Simulation summary

formula; space group; method; remark; result
Pd48GaP15; Cm, No. 8; r2SCAN; -; volume of the unit cell (128 atoms) 1879 Å³
FrGe2F5; I4/mmm, No. 139; MS0; -; "cell volume 279.3 Å³; number of atoms in the cell 16"
Cs2S; Pnma; r2SCAN+rVV10; -; "unit cell volume 467.8 Å³; number of formula units Z 4"
Cs2SeI4; I4/mmm, No. 139; CHGNet 0.3.0+D3(BJ) (machine-learned potential); -; "unit-cell volume 693.4 Å³; number of atoms in the cell 14; volume per atom 49.53 Å³"
Ge2BiGaTe5; Cm, No. 8; r2SCAN0; -; cell volume (18 atoms) 570.9 Å³
Sn2SiSeS3; Cm, No. 8; HSE06; -; "volume of the conventional unit cell (Z = 2) 405.6 Å³; volume per atom 28.97 Å³"
alpha-manganese arsenide; P6_3/mmc, No. 194; PET-OMat (a learned potential that was trained on PBE), at its own relaxed structure and not DFT's; -; "unit-cell volume (Z = 2) 63.96 Å³; volume per atom 15.99 Å³"
C15 ScAl2; -; PBEsol; -; cell volume (24 atoms) 426.4 Å³
full-Heusler VMn2Al; -; PBEsol; doubtful; "unit cell volume 189.3 Å³; number of formula units Z 4"
SnGeO4; Cmmm, No. 65; PET-MAD-S 1.6 (machine-learned potential); -; "cell volume (12 atoms) 128.2 Å³; volume per atom 10.68 Å³"
Rb; Im-3m; PBEsol+D3; -; "volume of the conventional unit cell (2 atoms) 166.3 Å³; volume per atom 83.13 Å³"
Tl3HSe2O8; C2/m, No. 12; r2SCAN; -; "unit cell volume 471.0 Å³; number of formula units Z 2; volume per atom 16.82 Å³"
MgIn3; Pm-3m, No. 221; PBEsol; -; "unit-cell volume 95.24 Å³; number of formula units Z 1"
InGaSe2; P-6m2, No. 187; PBE+D3(BJ); -; "unit-cell volume 215.1 Å³; number of formula units Z 2"
Ce2AgAuGe2; P3m1, No. 156; MACE-MPA-0 (machine-learned potential); -; "volume of the unit cell (Z = 1) 136.5 Å³; volume per atom 22.76 Å³"
Pr2Ru3Rh3B4; P6/mmm, No. 191; r2SCAN+rVV10; -; cell volume V (Z = 1) 160.6 Å³